{"formula": "H1 Mo3 V2", "sg": "No. 119", "xc": "PBEsol", "volume per atom [Å³ per atom]": 12.4}
{"formula": "Bi2 Pd5", "sg": "No. 12", "xc": "r²SCAN", "N_4d(EF) of Pd in states/(eV·Pd atom)": 0.29, "N_6s(EF) of Bi in states/(eV·Bi atom)": 0.059, "N_6p(EF) of Bi in states/(eV·Bi atom)": 0.44}
{"formula": "Ag(110) [Fm-3m]/GeO2(110) [P42/mnm] contact, coincidence cell 2", "xc": "r2SCAN+rVV10 with HSE06 band edges", "remark": "this method failed a lab check: a barrier's change between two metals on one substrate", "electron injection barrier [eV]": 0.123, "hole injection barrier [eV]": 3.63}
{"formula": "Mo3 Na1 O8", "sg": "No. 12", "xc": "HSE06", "magnitude of the largest Mo magnetic moment within atomic spheres [μ_B]": 1.63}
{"formula": "Au1 In1 Zn11", "sg": "No. 12", "xc": "r²SCAN", "theoretical Eg (with SOC) [eV]": 0.00}
{"formula": "Y8ZnC4", "sg": "C2/m", "xc": "r²SCAN", "mass density [g/cm^3]": 4.80}
{"formula": "Pt1 Sb1 Zr1", "sg": "No. 62", "xc": "r²SCAN", "optical reflectivity R at 450 nm [%]": 49, "optical reflectivity R at 550 nm [%]": 50, "optical reflectivity R at 633 nm [%]": 50, "optical reflectivity R at 650 nm [%]": 51}
{"formula": "ErCu4Al8", "sg": "I4/mmm", "case": "(100) surface, ending in ErAl4 over Al and, on the other side, ending in Al over Al and 4 Cu", "xc": "r²SCAN", "average surface energy of the two slab faces [J m⁻²]": 1.10, "mean tensile surface stress τ (in-plane average) [N/m]": 2.4}
{"formula": "Ga2 Mg2 S4 Se1", "sg": "No. 164", "case": "interstitial H", "xc": "HSE06", "transition level (-/+) above Ev [eV]": 1.01, "transition level (-/+) below Ec [eV]": 0.33}
{"formula": "In2 Si1 Te1", "sg": "No. 122", "xc": "r²SCAN", "Kurtz–Perry effective second-harmonic generation coefficient dKP [pm/V]": 163, "largest nonlinear optical coefficient d with fundamental and second harmonic polarised in the same direction [pm/V]": 223, "Miller's rule coefficient Δ [pm/V]": 0.128}
{"formula": "Ga3 Ti2 Zr3", "sg": "No. 193", "xc": "r²SCAN", "free-carrier plasma frequency [eV]": 2.10, "√⟨v_F²⟩ [×10⁵ m/s]": 2.27, "bulk resistivity × electron mean free path [×10⁻¹⁶ Ω m²]": 27.0, "smallest principal plasma frequency [eV]": 1.80, "Drude plasma energy (maximum over directions) [eV]": 2.60, "ρλ product along the best axis [×10⁻¹⁶ Ω m²]": 19.0}
{"formula": "thallium hexafluoroantimonate (TlSbF6)", "sg": "No. 148", "xc": "r²SCAN", "bulk modulus B0 [GPa]": 22}